Calculated properties

Calculations on C4Hf3Sc (R-3m) with r2SCAN yield a cell volume V (hexagonal axes) of 301.4 Å³ and a number of formula units Z of 3. Calculations on CsRbBa2P2 (P-4m2) with MS-B86bl yield a unit cell volume of 251.0 Å³ and a number of formula units Z of 1. Calculations on B8 MgTe with r²SCAN+SOC yield a volume of the unit cell of 105.3 Å³, a number of atoms in the cell of 4 and a volume per atom of 26.34 Å³. With r²SCAN+rVV10, we obtain for hcp Fe (P6_3/mmc) a volume of the unit cell of 19.62 Å³ and a number of atoms in the cell of 2. Calculations on Na2TaNbTe4 (P-6m2) with r²SCAN+rVV10 yield a unit-cell volume (8 atoms) of 199.9 Å³ and a volume per atom of 24.99 Å³. With PBEsol, we obtain for Ga6MnOs6 (Immm) (remark: doubtful: it relaxed to a cell whose proportions differ from the given one's by over 8%) a unit cell volume of 403.2 Å³, a number of formula units Z of 2 and a volume per atom of 15.51 Å³. Calculations on CuSb2Y (P4/nmm) with r2SCAN yield a unit cell volume (Z = 2) of 183.0 Å³ and a volume per atom of 22.87 Å³. Calculations on Bi2C (P-3m1) with HSE06+D3 yield a conventional cell volume of 459.4 Å³ and a number of formula units Z of 6. Calculations on In3GaAs2N2 (Pm) with PET-MAD-S 1.6 (machine-learned potential) yield a unit cell volume of 319.0 Å³, a number of atoms in the cell of 16 and a volume per atom of 19.94 Å³. Calculations on NiW2O6 (Fm-3m) with r²SCAN+U yield a unit-cell volume of 449.6 Å³ and a number of formula units Z of 4. With HSEsol, we obtain for Al2Se3 (Pca2_1) a unit cell volume (40 atoms) of 1062 Å³. Calculations on Fe4Pd5Pt (P4/mmm) with r2SCAN yield a cell volume of 139.9 Å³ and a number of atoms in the cell of 10. With r2SCAN, we obtain for CNRuW (Amm2) a unit cell volume (16 atoms) of 166.9 Å³. Calculations on Ti2Cr2C3 (R-3m) with MACE-MPA-0 (machine-learned potential) yield a unit cell volume (hexagonal axes, Z = 3) of 220.3 Å³ and a volume per atom of 10.49 Å³. Calculations on AlSH (P-6m2) with r2SCAN yield a unit cell volume of 32.95 Å³ and a number of formula units Z of 1. With r2SCAN, we obtain for CoNiRu2Si4Sr4 (Aem2) a volume of the unit cell of 1161 Å³ and a number of formula units Z of 4. With r2SCAN, we obtain for Ba2Gd2O13Si4 (C2/c) a conventional cell volume of 1150 Å³ and a number of formula units Z of 4. With r²SCAN+U, we obtain for Fe2Mg6Ni3O12 (C2/m) a unit-cell volume (Z = 6) of 1322 Å³. With r²SCAN+rVV10, we obtain for AgSiTe2 (P-1) a cell volume (16 atoms) of 458.1 Å³. With mBEEF, we obtain for InGa3Sb2As2 (R3m) a unit-cell volume (hexagonal axes) of 656.6 Å³ and a number of formula units Z of 3. With r2SCAN, we obtain for AgAu2RhSr8 (P2/m) a volume of the unit cell (Z = 1) of 489.2 Å³ and a volume per atom of 40.77 Å³. Calculations on B6Ba2CdO12 (R-3) with r2SCAN yield a volume of the unit cell (hexagonal axes, Z = 3) of 766.7 Å³. Calculations on As4Cs2Mg3Si (C222) with r2SCAN yield a volume of the conventional unit cell of 573.2 Å³ and a number of formula units Z of 2. With PBEsol+U, we obtain for CGaGd3 (Pm-3m) a conventional cell volume of 115.6 Å³ and a number of atoms in the cell of 5.